Simulation summary

Calculations on In vacancy in chalcopyrite InGaP2 (I-42d) with r²SCAN with HSE06 band edges yield a ZPL position for hole capture by a center of charge -3 of 1.22 eV, a Franck-Condon shift d<sub>FC</sub> for capture of a hole by a center of charge -3 of 0.16 eV, a mean phonon energy ħω for hole capture at q = -3 of 20 meV, a lower limit of the Huang-Rhys parameter for hole capture at q = -3 of 8.0, a classical barrier for nonradiative hole capture in charge state -3 of 1.77 eV and a vertical emission energy for radiative hole capture by the -3 state of 1.06 eV.
With r²SCAN+rVV10 with HSE06 band edges, we obtain for a Cu<sub>i</sub> center in CuTiPSe<sub>5</sub> (P-1) a ZPL position for hole capture by a center of charge 0 of 0.53 eV, a Franck-Condon shift d<sub>FC</sub> for capture of a hole by a center of charge 0 of 0.20 eV, a mean phonon energy ħω for hole capture at q = 0 of 31 meV, a lower limit of the Huang-Rhys parameter for hole capture at q = 0 of 6.5, a classical barrier for nonradiative hole capture in charge state 0 of 0.13 eV and a vertical emission energy for radiative hole capture by the 0 state of 0.33 eV.